Compound, Space group, Method, Result
NaLuTiO4, Pnma, DFT (r2SCAN), heat of formation -3.2 eV atom⁻¹
BiSbBr2, #12, r²SCAN+D4, calculated band gap 0.9 eV
IrBS3, P-31m, DFT (r2SCAN), volume 17 Å³/atom
gamma-GaSe, R3m, optB86b-vdW, total magnetic moment per atom 0.0 μB/atom